First-principles data

formula; theory; remark; result
AlAs₁₋ₓSbₓ (x = 0.5625)/InₓGa₁₋ₓAs (x = 0.375), coherently strained to (110)-oriented InP; HSE06 + SOC; -; "CBO (In₀.₃₇₅Ga₀.₆₂₅As relative to AlAs₀.₄₃₇₅Sb₀.₅₆₂₅) -0.828 eV; VBO (AlAs₀.₄₃₇₅Sb₀.₅₆₂₅ relative to In₀.₃₇₅Ga₀.₆₂₅As) 0.004 eV; theoretical E_g(AlAs₀.₄₃₇₅Sb₀.₅₆₂₅) 1.399 eV; theoretical E_g(In₀.₃₇₅Ga₀.₆₂₅As) 0.575 eV"
InₓGa₁₋ₓAs (x = 0.75)/In₀.₂₅Al₀.₇₅As₀.₈₇₅P₀.₁₂₅, coherently strained to (110)-oriented InP; HSE06 + SOC; -; "CBO (In₀.₂₅Al₀.₇₅As₀.₈₇₅P₀.₁₂₅ relative to In₀.₇₅Ga₀.₂₅As) 0.828 eV; VBO (In₀.₇₅Ga₀.₂₅As relative to In₀.₂₅Al₀.₇₅As₀.₈₇₅P₀.₁₂₅) 0.427 eV; theoretical E_g(In₀.₇₅Ga₀.₂₅As) 0.473 eV; theoretical E_g(In₀.₂₅Al₀.₇₅As₀.₈₇₅P₀.₁₂₅) 1.73 eV"
ZnSe₁₋ₓTeₓ (x = 0.375)/HgₓMg₁₋ₓSe (x = 0.4375), coherently strained to (001)-oriented Hg₀.₄₃₇₅Mg₀.₅₆₂₅Se; HSE06 + SOC; -; "CBO (Hg₀.₄₃₇₅Mg₀.₅₆₂₅Se relative to ZnSe₀.₆₂₅Te₀.₃₇₅) -0.796 eV; VBO (ZnSe₀.₆₂₅Te₀.₃₇₅ relative to Hg₀.₄₃₇₅Mg₀.₅₆₂₅Se) 0.689 eV; theoretical E_g(ZnSe₀.₆₂₅Te₀.₃₇₅) 1.680 eV; theoretical E_g(Hg₀.₄₃₇₅Mg₀.₅₆₂₅Se) 1.573 eV"
GaAs₁₋ₓSbₓ (x = 0.1875)/InₓGa₁₋ₓAs (x = 0.1875), coherently strained to (001)-oriented GaAs₀.₈₁₂₅Sb₀.₁₈₇₅; HSE06 + SOC; -; "CBO (In₀.₁₈₇₅Ga₀.₈₁₂₅As relative to GaAs₀.₈₁₂₅Sb₀.₁₈₇₅) -0.167 eV; VBO (GaAs₀.₈₁₂₅Sb₀.₁₈₇₅ relative to In₀.₁₈₇₅Ga₀.₈₁₂₅As) 0.205 eV; theoretical E_g(GaAs₀.₈₁₂₅Sb₀.₁₈₇₅) 0.935 eV; theoretical E_g(In₀.₁₈₇₅Ga₀.₈₁₂₅As) 0.972 eV"
β-Al₀.₇₅In₀.₅Ga₀.₇₅O₃/β-AlₓIn₁₋ₓGaO₃ (x = 0.75), coherently strained to (001)-oriented β-Ga₂O₃; a dielectric-dependent hybrid + SOC; -; "CBO (β-Al₀.₇₅In₀.₂₅GaO₃ relative to β-Al₀.₇₅In₀.₅Ga₀.₇₅O₃) 0.353 eV; theoretical E_g(β-Al₀.₇₅In₀.₅Ga₀.₇₅O₃) 4.990 eV; theoretical E_g(β-Al₀.₇₅In₀.₂₅GaO₃) 5.496 eV"
GaAs₁₋ₓSbₓ (x = 0.4375)/In₀.₁₂₅Al₀.₁₈₇₅Ga₀.₆₈₇₅As, coherently strained to (001)-oriented GaAs; HSE06 + SOC; -; "CBO (In₀.₁₂₅Al₀.₁₈₇₅Ga₀.₆₈₇₅As relative to GaAs₀.₅₆₂₅Sb₀.₄₃₇₅) -0.123 eV; VBO (GaAs₀.₅₆₂₅Sb₀.₄₃₇₅ relative to In₀.₁₂₅Al₀.₁₈₇₅Ga₀.₆₈₇₅As) 0.640 eV; theoretical E_g(GaAs₀.₅₆₂₅Sb₀.₄₃₇₅) 0.866 eV; theoretical E_g(In₀.₁₂₅Al₀.₁₈₇₅Ga₀.₆₈₇₅As) 1.384 eV"
GaAs₁₋ₓPₓ (x = 0.75)/In₀.₀₆₂₅Al₀.₁₈₇₅Ga₀.₇₅P, coherently strained to (001)-oriented GaAs; HSE06 + SOC; -; "CBO (In₀.₀₆₂₅Al₀.₁₈₇₅Ga₀.₇₅P relative to GaAs₀.₂₅P₀.₇₅) -0.114 eV; VBO (GaAs₀.₂₅P₀.₇₅ relative to In₀.₀₆₂₅Al₀.₁₈₇₅Ga₀.₇₅P) 0.215 eV; theoretical E_g(GaAs₀.₂₅P₀.₇₅) 1.65 eV; theoretical E_g(In₀.₀₆₂₅Al₀.₁₈₇₅Ga₀.₇₅P) 1.75 eV"
InₓGa₁₋ₓAs (x = 0.5)/In₀.₅Al₀.₂₅Ga₀.₂₅As, coherently strained to (001)-oriented In₀.₃₇₅Al₀.₆₂₅As; HSE06 + SOC; -; "CBO (In₀.₅Al₀.₂₅Ga₀.₂₅As relative to In₀.₅Ga₀.₅As) 0.220 eV; VBO (In₀.₅Ga₀.₅As relative to In₀.₅Al₀.₂₅Ga₀.₂₅As) 0.133 eV; theoretical E_g(In₀.₅Ga₀.₅As) 0.703 eV; theoretical E_g(In₀.₅Al₀.₂₅Ga₀.₂₅As) 1.06 eV"
InₓAl₁₋ₓAs (x = 0.875)/InAs₁₋ₓPₓ (x = 0.375), coherently strained to (001)-oriented InP; HSE06 + SOC; -; "CBO (InAs₀.₆₂₅P₀.₃₇₅ relative to In₀.₈₇₅Al₀.₁₂₅As) 0.001 eV; VBO (In₀.₈₇₅Al₀.₁₂₅As relative to InAs₀.₆₂₅P₀.₃₇₅) 0.096 eV; theoretical E_g(In₀.₈₇₅Al₀.₁₂₅As) 0.600 eV; theoretical E_g(InAs₀.₆₂₅P₀.₃₇₅) 0.697 eV"
Cd0.625Mg0.375S0.5625Te0.4375/Cd0.75Mg0.25Se on CdS0.5625Se0.4375(001); HSE06 + SOC; -; "CBO (Cd₀.₇₅Mg₀.₂₅Se relative to Cd₀.₆₂₅Mg₀.₃₇₅S₀.₅₆₂₅Te₀.₄₃₇₅) -0.336 eV; VBO (Cd₀.₆₂₅Mg₀.₃₇₅S₀.₅₆₂₅Te₀.₄₃₇₅ relative to Cd₀.₇₅Mg₀.₂₅Se) 0.393 eV; theoretical E_g(Cd₀.₆₂₅Mg₀.₃₇₅S₀.₅₆₂₅Te₀.₄₃₇₅) 1.776 eV; theoretical E_g(Cd₀.₇₅Mg₀.₂₅Se) 1.833 eV"
Ge/Si₁₋ₓGeₓ (x = 0.125), coherently strained to (001)-oriented Si₀.₂₅Ge₀.₇₅; HSE06 + SOC; -; "CBO (Si₀.₈₇₅Ge₀.₁₂₅ relative to Ge) -0.632 eV; VBO (Ge relative to Si₀.₈₇₅Ge₀.₁₂₅) 0.590 eV; theoretical E_g(Ge) 0.704 eV; theoretical E_g(Si₀.₈₇₅Ge₀.₁₂₅) 0.662 eV"
InAs/In₀.₃₁₂₅Ga₀.₆₈₇₅As₀.₁₈₇₅Sb₀.₈₁₂₅, coherently strained to (001)-oriented InAs; HSE06 + SOC; -; "CBO (In₀.₃₁₂₅Ga₀.₆₈₇₅As₀.₁₈₇₅Sb₀.₈₁₂₅ relative to InAs) 0.600 eV; VBO (InAs relative to In₀.₃₁₂₅Ga₀.₆₈₇₅As₀.₁₈₇₅Sb₀.₈₁₂₅) -0.599 eV; theoretical E_g(InAs) 0.300 eV; theoretical E_g(In₀.₃₁₂₅Ga₀.₆₈₇₅As₀.₁₈₇₅Sb₀.₈₁₂₅) 0.301 eV"
Si₁₋ₓGeₓ (x = 0.3125)/Si₁₋ₓGeₓ (x = 0.5), coherently strained to (001)-oriented Si; HSE06 + SOC; -; "CBO (Si₀.₅Ge₀.₅ relative to Si₀.₆₈₇₅Ge₀.₃₁₂₅) 0.0781 eV; VBO (Si₀.₆₈₇₅Ge₀.₃₁₂₅ relative to Si₀.₅Ge₀.₅) -0.193 eV; theoretical E_g(Si₀.₆₈₇₅Ge₀.₃₁₂₅) 0.896 eV; theoretical E_g(Si₀.₅Ge₀.₅) 0.781 eV"
AlAs₁₋ₓSbₓ (x = 0.625)/AlSb, coherently strained to (110)-oriented GaSb; HSE06 + SOC; -; "CBO (AlSb relative to AlAs₀.₃₇₅Sb₀.₆₂₅) 0.154 eV; VBO (AlAs₀.₃₇₅Sb₀.₆₂₅ relative to AlSb) -0.167 eV; theoretical E_g(AlAs₀.₃₇₅Sb₀.₆₂₅) 1.447 eV; theoretical E_g(AlSb) 1.433 eV"
LaGaₓY₁₋ₓO₃ (x = 0.25)/LaScO₃, coherently strained to (001)-oriented BaSn₀.₇₅Ti₀.₂₅O₃; a dielectric-dependent hybrid + SOC; this method failed a lab check: barrier for electrons; CBO (LaScO₃ relative to LaGa₀.₂₅Y₀.₇₅O₃) -0.310 eV
MgS₀.₁₈₇₅Se₀.₇₅Te₀.₀₆₂₅/ZnₓCd₁₋ₓSe (x = 0.5), coherently strained to (001)-oriented InP; HSE06 + SOC; -; "CBO (Zn₀.₅Cd₀.₅Se relative to MgS₀.₁₈₇₅Se₀.₇₅Te₀.₀₆₂₅) -0.911 eV; VBO (MgS₀.₁₈₇₅Se₀.₇₅Te₀.₀₆₂₅ relative to Zn₀.₅Cd₀.₅Se) -0.594 eV; theoretical E_g(MgS₀.₁₈₇₅Se₀.₇₅Te₀.₀₆₂₅) 3.256 eV; theoretical E_g(Zn₀.₅Cd₀.₅Se) 1.751 eV"
AlₓGa₁₋ₓP (x = 0.5625)/AlP, coherently strained to (001)-oriented AlP; HSE06 + SOC; -; "CBO (AlP relative to Al₀.₅₆₂₅Ga₀.₄₃₇₅P) -0.238 eV; VBO (Al₀.₅₆₂₅Ga₀.₄₃₇₅P relative to AlP) 0.274 eV; theoretical E_g(Al₀.₅₆₂₅Ga₀.₄₃₇₅P) 2.214 eV; theoretical E_g(AlP) 2.250 eV"
Ba₀.₅Pb₀.₅Hf₀.₂₅Ti₀.₇₅O₃/PbTiO₃, coherently strained to (001)-oriented PbTiO₃; a dielectric-dependent hybrid + SOC; this method failed a lab check: barrier for electrons; CBO (PbTiO₃ relative to Ba₀.₅Pb₀.₅Hf₀.₂₅Ti₀.₇₅O₃) 0.018 eV
Ge/Si₁₋ₓGeₓ (x = 0.1875), coherently strained to (001)-oriented Si₀.₂₅Ge₀.₇₅; HSE06 + SOC; -; "CBO (Si₀.₈₁₂₅Ge₀.₁₈₇₅ relative to Ge) -0.581 eV; VBO (Ge relative to Si₀.₈₁₂₅Ge₀.₁₈₇₅) 0.562 eV; theoretical E_g(Ge) 0.704 eV; theoretical E_g(Si₀.₈₁₂₅Ge₀.₁₈₇₅) 0.684 eV"
Si₁₋ₓGeₓ (x = 0.625)/Si₁₋ₓGeₓ (x = 0.9375), coherently strained to (001)-oriented Si₀.₀₆₂₅Ge₀.₉₃₇₅; HSE06 + SOC; -; "CBO (Si₀.₀₆₂₅Ge₀.₉₃₇₅ relative to Si₀.₃₇₅Ge₀.₆₂₅) 0.211 eV; VBO (Si₀.₃₇₅Ge₀.₆₂₅ relative to Si₀.₀₆₂₅Ge₀.₉₃₇₅) -0.187 eV; theoretical E_g(Si₀.₃₇₅Ge₀.₆₂₅) 0.759 eV; theoretical E_g(Si₀.₀₆₂₅Ge₀.₉₃₇₅) 0.783 eV"
AlSb/Al0.5625Ga0.4375As0.0625Sb0.9375 on InAs(001); HSE06 + SOC; -; "CBO (Al₀.₅₆₂₅Ga₀.₄₃₇₅As₀.₀₆₂₅Sb₀.₉₃₇₅ relative to AlSb) -0.005 eV; VBO (AlSb relative to Al₀.₅₆₂₅Ga₀.₄₃₇₅As₀.₀₆₂₅Sb₀.₉₃₇₅) -0.158 eV; theoretical E_g(AlSb) 1.419 eV; theoretical E_g(Al₀.₅₆₂₅Ga₀.₄₃₇₅As₀.₀₆₂₅Sb₀.₉₃₇₅) 1.256 eV"
Si₁₋ₓSnₓ (x = 0.09375)/Si₁₋ₓGeₓ (x = 0.59375), coherently strained to (001)-oriented Si₀.₂₅Ge₀.₇₅; HSE06 + SOC; -; "CBO (Si₀.₄₀₆₂₅Ge₀.₅₉₃₇₅ relative to Si₀.₉₀₆₂₅Sn₀.₀₉₃₇₅) 0.336 eV; VBO (Si₀.₉₀₆₂₅Sn₀.₀₉₃₇₅ relative to Si₀.₄₀₆₂₅Ge₀.₅₉₃₇₅) -0.183 eV; theoretical E_g(Si₀.₄₀₆₂₅Ge₀.₅₉₃₇₅) 0.860 eV"
GaAs₁₋ₓPₓ (x = 0.125)/AlₓGa₁₋ₓAs (x = 0.9375), coherently strained to (110)-oriented Al₀.₅₆₂₅Ga₀.₄₃₇₅As; HSE06 + SOC; -; "CBO (Al₀.₉₃₇₅Ga₀.₀₆₂₅As relative to GaAs₀.₈₇₅P₀.₁₂₅) 0.107 eV; VBO (GaAs₀.₈₇₅P₀.₁₂₅ relative to Al₀.₉₃₇₅Ga₀.₀₆₂₅As) 0.513 eV; theoretical E_g(GaAs₀.₈₇₅P₀.₁₂₅) 1.359 eV; theoretical E_g(Al₀.₉₃₇₅Ga₀.₀₆₂₅As) 1.979 eV"
β-(AlₓGa₁₋ₓ)₂O₃ (x = 0.25)/β-Al₀.₅In₀.₂₅Ga₁.₂₅O₃, coherently strained to (001)-oriented β-Ga₂O₃; a dielectric-dependent hybrid + SOC; -; "CBO (β-Al₀.₅In₀.₂₅Ga₁.₂₅O₃ relative to β-Al₀.₅Ga₁.₅O₃) -0.204 eV; theoretical E_g(β-Al₀.₅Ga₁.₅O₃) 5.391 eV; theoretical E_g(β-Al₀.₅In₀.₂₅Ga₁.₂₅O₃) 5.159 eV"
In₀.₁₈₇₅Al₀.₁₂₅Ga₀.₆₈₇₅As₀.₆₈₇₅P₀.₃₁₂₅/In₀.₀₆₂₅Al₀.₁₈₇₅Ga₀.₇₅As₀.₈₁₂₅P₀.₁₈₇₅, coherently strained to (001)-oriented GaAs; HSE06 + SOC; -; "CBO (In₀.₀₆₂₅Al₀.₁₈₇₅Ga₀.₇₅As₀.₈₁₂₅P₀.₁₈₇₅ relative to In₀.₁₈₇₅Al₀.₁₂₅Ga₀.₆₈₇₅As₀.₆₈₇₅P₀.₃₁₂₅) 0.0807 eV; VBO (In₀.₁₈₇₅Al₀.₁₂₅Ga₀.₆₈₇₅As₀.₆₈₇₅P₀.₃₁₂₅ relative to In₀.₀₆₂₅Al₀.₁₈₇₅Ga₀.₇₅As₀.₈₁₂₅P₀.₁₈₇₅) -0.0138 eV; theoretical E_g(In₀.₁₈₇₅Al₀.₁₂₅Ga₀.₆₈₇₅As₀.₆₈₇₅P₀.₃₁₂₅) 1.59 eV; theoretical E_g(In₀.₀₆₂₅Al₀.₁₈₇₅Ga₀.₇₅As₀.₈₁₂₅P₀.₁₈₇₅) 1.65 eV"
BaₓCa₁₋ₓSnO₃ (x = 0.5)/YₓBi₁₋ₓScO₃ (x = 0.5), coherently strained to (001)-oriented GdScO₃; a dielectric-dependent hybrid + SOC; this method failed a lab check: barrier for electrons; CBO (Y₀.₅Bi₀.₅ScO₃ relative to Ba₀.₅Ca₀.₅SnO₃) 1.736 eV
ZnS₀.₄₃₇₅Se₀.₀₆₂₅Te₀.₅/HgₓZn₁₋ₓSe (x = 0.0625), coherently strained to (001)-oriented Hg₀.₀₆₂₅Zn₀.₉₃₇₅Se; HSE06 + SOC; -; "CBO (Hg₀.₀₆₂₅Zn₀.₉₃₇₅Se relative to ZnS₀.₄₃₇₅Se₀.₀₆₂₅Te₀.₅) -0.531 eV; VBO (ZnS₀.₄₃₇₅Se₀.₀₆₂₅Te₀.₅ relative to Hg₀.₀₆₂₅Zn₀.₉₃₇₅Se) 0.459 eV; theoretical E_g(ZnS₀.₄₃₇₅Se₀.₀₆₂₅Te₀.₅) 2.144 eV; theoretical E_g(Hg₀.₀₆₂₅Zn₀.₉₃₇₅Se) 2.072 eV"
InₓGa₁₋ₓAs (x = 0.4375)/InₓAl₁₋ₓAs (x = 0.1875), coherently strained to (001)-oriented InP; HSE06 + SOC; -; "CBO (In₀.₁₈₇₅Al₀.₈₁₂₅As relative to In₀.₄₃₇₅Ga₀.₅₆₂₅As) 0.746 eV; VBO (In₀.₄₃₇₅Ga₀.₅₆₂₅As relative to In₀.₁₈₇₅Al₀.₈₁₂₅As) 0.380 eV; theoretical E_g(In₀.₄₃₇₅Ga₀.₅₆₂₅As) 0.627 eV; theoretical E_g(In₀.₁₈₇₅Al₀.₈₁₂₅As) 1.753 eV"
CdSe/ZnSe₁₋ₓTeₓ (x = 0.6875), coherently strained to (001)-oriented Zn₀.₈₁₂₅Mg₀.₁₈₇₅Te; HSE06 + SOC; -; "CBO (ZnSe₀.₃₁₂₅Te₀.₆₈₇₅ relative to CdSe) 0.946 eV; VBO (CdSe relative to ZnSe₀.₃₁₂₅Te₀.₆₈₇₅) -0.663 eV; theoretical E_g(CdSe) 1.360 eV; theoretical E_g(ZnSe₀.₃₁₂₅Te₀.₆₈₇₅) 1.643 eV"
Zn₀.₈₇₅Cd₀.₁₂₅Se₀.₄₃₇₅Te₀.₅₆₂₅/ZnTe, coherently strained to (001)-oriented ZnTe; HSE06 + SOC; -; "CBO (ZnTe relative to Zn₀.₈₇₅Cd₀.₁₂₅Se₀.₄₃₇₅Te₀.₅₆₂₅) 0.559 eV; VBO (Zn₀.₈₇₅Cd₀.₁₂₅Se₀.₄₃₇₅Te₀.₅₆₂₅ relative to ZnTe) -0.194 eV; theoretical E_g(Zn₀.₈₇₅Cd₀.₁₂₅Se₀.₄₃₇₅Te₀.₅₆₂₅) 1.624 eV; theoretical E_g(ZnTe) 1.989 eV"
InₓAl₁₋ₓP (x = 0.125)/GaP, coherently strained to (001)-oriented Al₀.₈₁₂₅Ga₀.₁₈₇₅P; HSE06 + SOC; -; "CBO (GaP relative to In₀.₁₂₅Al₀.₈₇₅P) 0.479 eV; VBO (In₀.₁₂₅Al₀.₈₇₅P relative to GaP) -0.448 eV; theoretical E_g(In₀.₁₂₅Al₀.₈₇₅P) 2.132 eV; theoretical E_g(GaP) 2.163 eV"
AlₓGa₁₋ₓAs (x = 0.0625)/AlₓGa₁₋ₓAs (x = 0.9375), coherently strained to (110)-oriented GaAs; HSE06 + SOC; -; "CBO (Al₀.₉₃₇₅Ga₀.₀₆₂₅As relative to Al₀.₀₆₂₅Ga₀.₉₃₇₅As) 0.082 eV; VBO (Al₀.₀₆₂₅Ga₀.₉₃₇₅As relative to Al₀.₉₃₇₅Ga₀.₀₆₂₅As) 0.506 eV; theoretical E_g(Al₀.₀₆₂₅Ga₀.₉₃₇₅As) 1.377 eV; theoretical E_g(Al₀.₉₃₇₅Ga₀.₀₆₂₅As) 1.964 eV"